Calculated properties

compound & space group & method & remark & result \\
\hline
monoclinic Ru2TaHfO8 & C2/m, No. 12 & PBEsol & doubtful & cell volume V 270.0 Å³; number of atoms in the cell 24; volume per atom 11.25 Å³ \\
SrF2 & P-62m & PET-OMAD-S (machine-learned potential) & - & cell volume V (9 atoms) 128.8 Å³ \\
hexagonal manganese carbodiimide & P63/mmc, No. 194 & LDA & not the ground state; doubtful: it relaxed to a cell whose proportions differ from the given one's by over 8% & cell volume V (Z = 2) 66.83 Å³ \\
hexagonal SnPdY & P-62m, No. 189 & r2SCAN & - & cell volume V (Z = 3) 195.4 Å³ \\
trigonal Ga2Mn2Si & P-3m1, No. 164 & r2SCAN & - & cell volume V 72.39 Å³; number of atoms in the cell 5 \\
tetragonal vanadium pentafluoride & P4/n, No. 85 & rev-vdW-DF2 & - & cell volume V (Z = 2) 165.5 Å³ \\
orthorhombic Ni2GeSi & Pmc21, No. 26 & PBEsol & - & cell volume V 99.98 Å³; number of formula units Z 2 \\
monoclinic HfSi2Ge3 & Cm, No. 8 & r2SCAN & - & cell volume V 496.0 Å³; number of formula units Z 4 \\
monoclinic Ga2GeSiO7 & Cm, No. 8 & PBEsol & - & cell volume V (22 atoms) 238.9 Å³; volume per atom 10.86 Å³ \\
hexagonal GaNi2Ca & P63/mmc, No. 194 & r2SCAN & - & cell volume V (Z = 2) 142.0 Å³ \\
α-diplatinum silicide & - & PBE & - & cell volume V (6 atoms) 95.21 Å³; volume per atom 15.87 Å³ \\
RbH2PO4 & I-42d & optB86b-vdW & - & cell volume V (Z = 4) 412.8 Å³ \\
beta-silicon carbide & - & PET-MAD-S 1.6 (machine-learned potential) & - & cell volume V (Z = 4) 82.76 Å³; volume per atom 10.34 Å³ \\
Ta3NbW2Cu2 & Pmm2 & r2SCAN+rVV10 & - & cell volume V (8 atoms) 126.3 Å³; volume per atom 15.79 Å³ \\
tetragonal SnAu3Pt4 & I4/mmm, No. 139 & r2SCAN & - & cell volume V 266.3 Å³; number of formula units Z 2; volume per atom 16.64 Å³ \\
tetragonal Sn4PtIr & P4/mmm, No. 123 & r2SCAN & - & cell volume V 131.9 Å³; number of formula units Z 1 \\
tetragonal Ta2AcO6 & P4/mmm, No. 123 & optB88-vdW & - & cell volume V (9 atoms) 130.0 Å³ \\
Pb4Hg4S7Se & Cm & PBEsol & - & cell volume V 923.2 Å³; number of formula units Z 2; volume per atom 28.85 Å³ \\
tetragonal BiMgBaF & P4/nmm, No. 129 & r2SCAN+D3(BJ) & - & cell volume V (8 atoms) 211.3 Å³ \\
rhombohedral Ga3Al2P2Bi3 & R3m, No. 160 & PBEsol & - & cell volume V (hexagonal axes) 804.4 Å³; number of atoms in the cell 30; volume per atom 26.81 Å³ \\
Sr2CuTeO6 & I4/m & HSE06 & - & cell volume V (20 atoms) 250.8 Å³ \\
cubic Sc2GeSe4 & Fd-3m, No. 227 & r2SCAN & - & cell volume V (56 atoms) 1448 Å³ \\
monoclinic FeTiZr3Hf2Se2 & Cm, No. 8 & r2SCAN & - & cell volume V (Z = 4) 668.6 Å³ \\
tetragonal BiAg2SrSb & P4/nmm, No. 129 & r2SCAN+rVV10 & - & cell volume V 267.5 Å³; number of atoms in the cell 10 \\
trigonal Ni2Au2NaP4 & P-3m1, No. 164 & PET-OMat-S (machine-learned potential) & - & cell volume V (9 atoms) 166.8 Å³ \\
L11 CuNi & - & LDA & - & cell volume V (hexagonal axes, 6 atoms) 61.98 Å³ \\
orthorhombic Cu3Ac2Sr4Ba6O6N6 & Immm, No. 71 & PBEsol & - & cell volume V (54 atoms) 1048 Å³; volume per atom 19.41 Å³ \\
cubic AlIrFeTi & F-43m, No. 216 & r2SCAN & - & cell volume V (Z = 4) 210.2 Å³; volume per atom 13.14 Å³ \\
orthorhombic Ir2Te2ICl & Pmm2, No. 25 & r2SCAN+rVV10 & - & cell volume V 156.3 Å³; number of atoms in the cell 6 \\
Ag2BaSiO4 & I-42m & HSE06 & - & cell volume V (Z = 2) 236.8 Å³ \\
hexagonal PbMg7 & P-6m2, No. 187 & OFR2 & - & cell volume V (8 atoms) 180.6 Å³ \\
monoclinic Hg3Te2Se & C2, No. 5 & r2SCAN+rVV10 & - & cell volume V 353.3 Å³; number of atoms in the cell 12; volume per atom 29.44 Å³ \\